Computed values

When EuPd(IO₃)₄ (space group P1, no. 1) is calculated with DFT (r2SCAN), the electrons per atom (filled shells, I 5p) is 2.2, the band centre from the Fermi level (filled shells, I 5p) is -7.86 eV, the electrons per atom (filled shells, O 2p) is 4.8 and the band centre from the Fermi level (filled shells, O 2p) is -5.27 eV. We ran r²SCAN+rVV10 on K₂LaPaSe₄ (space group P2/m, no. 10) and found that its electrons per atom (filled shells, K 3p) is 6.0, its band centre from the Fermi level (filled shells, K 3p) is -15.36 eV, its electrons per atom (filled shells, La 5d) is 1.8, its electrons per atom (filled shells, La 4f) is 0.2, its band centre from the Fermi level (filled shells, La 4f) is -3.14 eV and its electrons per atom (filled shells, Pa 6d) is 2.3. We ran r²SCAN+U on K₃FeAs₂O₆ (space group P3̄m1, no. 164) and found that its electrons per atom (filled shells, As 4p) is 1.8, its band centre from the valence band top (filled shells, As 4p) is -4.01 eV, its electrons per atom (filled shells, O 2p) is 5.1 and its band centre from the valence band top (filled shells, O 2p) is -2.86 eV. When Cr₂RuIr₉ (space group P4/mmm, no. 123) is calculated with DFT (r2SCAN), the electrons per atom (filled shells, Cr 3d) is 5.0, the band centre from the Fermi level (filled shells, Cr 3d) is -2.48 eV, the electrons per atom (filled shells, Ru 4d) is 7.2, the band centre from the Fermi level (filled shells, Ru 4d) is -3.46 eV, the electrons per atom (filled shells, Ir 5d) is 7.8 and the band centre from the Fermi level (filled shells, Ir 5d) is -3.81 eV. When LaHfCu10 (space group Pmmm) is calculated with DFT (r2SCAN), the electrons per atom (filled shells, La 5d) is 2.6, the band centre from the Fermi level (filled shells, La 5d) is -2.81 eV, the electrons per atom (filled shells, La 4f) is 0.2, the band centre from the Fermi level (filled shells, La 4f) is -2.43 eV, the electrons per atom (filled shells, Hf 5d) is 3.1 and the band centre from the Fermi level (filled shells, Hf 5d) is -2.65 eV. We ran DFT (r2SCAN) on NaAcOsO6 (space group P312) and found that its electrons per atom (filled shells, O 2p) is 4.7 and its band centre from the valence band top (filled shells, O 2p) is -1.91 eV. We ran DFT (r2SCAN) on MgPd₂Al₅ (space group Immm, no. 71) and found that its electrons per atom (filled shells, Pd 4d) is 9.4, its band centre from the Fermi level (filled shells, Pd 4d) is -4.38 eV, its electrons per atom (filled shells, Al 3p) is 2.3 and its band centre from the Fermi level (filled shells, Al 3p) is -3.82 eV. When CuFe₂Cl₈ (space group C2/m, no. 12) is calculated with r²SCAN+U+rVV10, the electrons per atom (filled shells, Cu 3d) is 9.3, the band centre from the valence band top (filled shells, Cu 3d) is -3.49 eV, the electrons per atom (filled shells, Fe 3d) is 5.8, the band centre from the valence band top (filled shells, Fe 3d) is -5.39 eV, the electrons per atom (filled shells, Cl 3p) is 5.5 and the band centre from the valence band top (filled shells, Cl 3p) is -1.78 eV. We ran DFT (r2SCAN) on HfZrTiNi₃PdAs₄ (space group Pm, no. 6) and found that its electrons per atom (filled shells, As 4p) is 3.8 and its band centre from the Fermi level (filled shells, As 4p) is -4.41 eV. When Fr₆SnBr₈ (space group R3̄, no. 148) is calculated with r²SCAN+rVV10, the electrons per atom (filled shells, Sn 5s) is 2.0, the band centre from the valence band top (filled shells, Sn 5s) is -4.66 eV, the electrons per atom (filled shells, Sn 5p) is 1.4, the electrons per atom (filled shells, Br 4p) is 5.7 and the band centre from the valence band top (filled shells, Br 4p) is -1.53 eV. We ran DFT (r2SCAN) on RbKNbF₆ (space group P3̄1c, no. 163) and found that its electrons per atom (filled shells, Rb 4p) is 6.0, its band centre from the valence band top (filled shells, Rb 4p) is -11.64 eV, its electrons per atom (filled shells, K 3p) is 6.0, its band centre from the valence band top (filled shells, K 3p) is -14.38 eV, its electrons per atom (filled shells, Nb 4d) is 2.5 and its band centre from the valence band top (filled shells, Nb 4d) is -5.67 eV. When CoIrZnGa (space group F4̄3m, no. 216) is calculated with DFT (r2SCAN), the electrons per atom (filled shells, Co 3d) is 7.9, the band centre from the Fermi level (filled shells, Co 3d) is -1.92 eV, the electrons per atom (filled shells, Ir 5d) is 8.3, the band centre from the Fermi level (filled shells, Ir 5d) is -2.98 eV, the electrons per atom (filled shells, Zn 3d) is 9.9 and the band centre from the Fermi level (filled shells, Zn 3d) is -7.47 eV.